Simulation summary

r2SCAN+rVV10 gives Zr₂S in P6₃/mmc a total magnetic moment of 0.00 μB per formula unit.
r2SCAN gives Zn₄ScTe₆ in P-3m1 a total magnetic moment of 0.00 μB per formula unit.
HSE06 predicts that SrB₆O₄N₄ in C2/c has a total magnetic moment of 0.00 μB per formula unit.
HSE06 predicts that Ba₂Ag₂O in Ibam has a total magnetic moment of 0.00 μB per formula unit.
LDA predicts that CuCoPtPd in Pmmm (remark: another spin order may be lower) has a total magnetic moment of 2.47 μB per formula unit.
r2SCAN predicts that Mn2Ni4Al2H in P4mm has a total magnetic moment of 9.0 μB per formula unit.
r2SCAN gives CaSiP₂ in I-42d a total magnetic moment of 0.00 μB per formula unit.
r2SCAN+rVV10 gives KYSe₂ in R-3m a total magnetic moment of 0.00 μB per formula unit.